According to r2SCAN meta-GGA, monoclinic Li3CaAg2 [C2/m] has a cell volume V of 486.0 Å³ and a number of formula units Z of 4. At the r2SCAN meta-GGA level, orthorhombic TiZrGe [Cmcm] shows a cell volume V of 220.8 Å³, a number of atoms in the cell of 12 and a volume per atom of 18.40 Å³.